KAlAs₂O₇ (#2) by DFT-r2SCAN -> single-axis rms displacement u_rms (K, 0 K) 0.073 Å, single-axis rms displacement u_rms (Al, 0 K) 0.045 Å, single-axis rms displacement u_rms (As, 0 K) 0.035 Å, single-axis rms displacement u_rms (O, 0 K) 0.058 Å